r²SCAN run on cubic IrNiSnZn [F-43m, #216] finished: bulk modulus under hydrostatic loading = 184 GPa
r²SCAN run on Sc3Ni2CuZn3 [P-62m] finished: principal EFG component Vzz at the Sc site = 1.28 ×10²¹ V/m², EFG asymmetry parameter η at the Sc site = 0.32, abs(CQ) for Sc = 6.79 MHz, highest NQR transition frequency for Sc = 1.44 MHz, principal EFG component Vzz at the Ni site = 6.00 ×10²¹ V/m², EFG asymmetry parameter η at the Ni site = 0.00
PBEsol run on tetragonal Cu2IrZn [I4/mmm, #139] finished: volume = 12.6 Å³ per atom
sX-LDA run on tetragonal OSbSe [I4/mmm, #139] finished: computed band-gap energy = 0.27 eV